At the PET-OMAD-S (machine-learned potential) level, MgCuP (space group P4/nmm) shows a unit cell volume (6 atoms) of 88.51 Å³. At the HSEsol+SOC level, the aluminum niobium carbide AlNb₂C₂ (space group Immm) shows a unit cell volume (Z = 2) of 120.7 Å³. According to DFT (r2SCAN), YAlBN₃ (space group P3m1) has a unit cell volume (6 atoms) of 67.48 Å³ and a volume per atom of 11.25 Å³. According to DFT (PBEsol), the hafnium titanium oxide Hf₃Ti₂O₁₀ (space group I4/mmm) has a unit cell volume of 300.2 Å³, a number of atoms in the cell of 30 and a volume per atom of 10.01 Å³.